DFT results

| Formula | Space group | Method | Result |
|---|---|---|---|
| RbCuZrS3 | Cmcm | r2SCAN | hole mass (along a) 0.32 m_e; hole mass (along c) 0.85 m_e; hole mass (along b) 25 m_e |
| ZnCoSnF6 | P312 | r2SCAN+U | hole mass (in the ab plane) 1.6 m_e; hole mass (along c) 1.7 m_e |
| rhombohedral CaSnO$_3$ | R-3c, No. 167 | r2SCAN | hole mass (in the ab plane) 2.1 m_e; hole mass (along c) 2.9 m_e |
| Ca₂Na₃Te₆U | C2/m | r2SCAN+rVV10 | hole mass (at 13° from [101]) 2.2 m_e; hole mass (at 14° from [10−1]) 3.2 m_e; hole mass (along b) 3.4 m_e |
| triclinic YbMoO$_4$Cl | P-1, No. 2 | r2SCAN | hole mass (along c) 1.0 m_e; hole mass (at 16° from a) 18 m_e |
| NaCeCu2Cl8 | P-1 | r2SCAN+U | hole mass (at 5° from a) 4.3 m_e; hole mass (at 14° from b) 15 m_e; hole mass (at 11° from the normal to the ab plane) 36 m_e |
| Cs2MnSe2 | Ibam | r2SCAN+rVV10 | hole mass (along c) 2.9 m_e; hole mass (along a) 6.3 m_e |
| trigonal AlCrUO$_6$ | P-31c, No. 163 | r2SCAN+U | hole mass (in the ab plane) 5.4 m_e; hole mass (along c) 4.1 m_e |
| KTl2VO4 | Pmn21 | r2SCAN+rVV10 | hole mass (along a) 0.89 m_e; hole mass (along c) 1.8 m_e; hole mass (along b) 12 m_e |
| tetragonal Ca$_2$FeAsO$_6$ | P4mm, No. 99 | r2SCAN+U | hole mass (in the ab plane) 0.97 m_e |
| rhombohedral NbSeI | R3m, No. 160 | r2SCAN+rVV10 | hole mass (in the ab plane) 11 m_e; hole mass (along c) 24 m_e |
| monoclinic Li$_2$PuSbS$_4$ | P2/m, No. 10 | r2SCAN | hole mass (at 18° from c) 0.68 m_e; hole mass (at 18° from the normal to the bc plane) 2.0 m_e; hole mass (along b) 2.2 m_e |